At the r2SCAN+rVV10 level, cubic NiAl(110) on a trigonal La2O3(01-11) substrate (remark: this method failed a lab check: work of separation) shows a work per unit area to separate the interface into two free surfaces of 1.10 J/m^2. At the r2SCAN+rVV10 level, hexagonal Sr(10-11) on a hexagonal MgTe(10-10) substrate (remark: this method failed a lab check: work of separation) shows a work per unit area to separate the interface into two free surfaces of 0.81 J/m^2. At the r2SCAN+rVV10 level, Fm-3m NaI(100) on F-43m AgI(110), fit 2 shows a work per unit area to separate the interface into two free surfaces of 0.213 J/m^2, a minimum atom–atom distance between film and substrate of 2.88 Å and an interfacial dipole of -1.08 eV. At the r2SCAN+rVV10 level, TiSi2(111) (Fddd) on an orthorhombic SrSn(001) substrate, coincidence cell 2 shows a work per unit area to separate the interface into two free surfaces of 1.24 J/m^2, a minimum atom–atom distance between film and substrate of 2.63 Å and a work function of TiSi2 minus that of SrSn of 1.14 eV. According to r2SCAN+rVV10, Fm-3m Al(100) on I4/mcm Ir3Si(001), fit 2 has a work per unit area to separate the interface into two free surfaces of 5.39 J/m^2, a minimum atom–atom distance between film and substrate of 2.42 Å and a work function of Al minus that of Ir3Si of -1.00 eV. According to r2SCAN+rVV10, P63/mmc SrAgP(10-10) on Fm-3m MgSe(100) has a work per unit area to separate the interface into two free surfaces of 0.47 J/m^2, a minimum atom–atom distance between film and substrate of 2.60 Å and an interfacial dipole of 0.09 eV. At the r2SCAN+rVV10 level, fcc Au(111) on an orthorhombic Ag3Sn(100) substrate, coincidence cell 3 shows a work per unit area to separate the interface into two free surfaces of 2.04 J/m^2, a minimum atom–atom distance between film and substrate of 2.67 Å and a work function of Au minus that of Ag3Sn of 0.720 eV. At the r2SCAN+rVV10 level, tetragonal TiGa3(101) on a trigonal Te(10-10) substrate (remark: this method failed a lab check: work of separation) shows a work per unit area to separate the interface into two free surfaces of 1.67 J/m^2. According to r2SCAN+rVV10, Fe(110) on top of MoB(112) (α-MoB type) has a reversible work per unit area to separate the interface into two free surfaces of 4.59 J/m^2, an interfacial work of adhesion (bounded above by 2γ of the metal) of 4.59 J/m^2, a θ_c of 52 ° and an equilibrium interfacial distance d_0 of 1.65 Å. At the r2SCAN+rVV10 level, P4/mbm YB4(100) on Imm2 Cu2GeTe3(010), fit 3 shows a work per unit area to separate the interface into two free surfaces of 1.74 J/m^2, a minimum atom–atom distance between film and substrate of 1.98 Å and a work function of YB4 minus that of Cu2GeTe3 of -0.940 eV. According to r2SCAN+rVV10, Fd-3m La2Hf2O7(110) on I4mm BaSrTi2O6(100) [perovskite (110)] has a work per unit area to separate the interface into two free surfaces of 1.09 J/m^2, a minimum atom–atom distance between film and substrate of 1.84 Å and an interfacial dipole of -0.13 eV. At the r2SCAN+rVV10 level, In(101) on top of LaAlO3(10−10) (rhombohedral perovskite type) (remark: this method failed a lab check: a work of adhesion's change between two substrates) shows a reversible work per unit area to separate the interface into two free surfaces of 0.69 J/m^2 and an interfacial work of adhesion (bounded above by 2γ of the metal) of 0.69 J/m^2.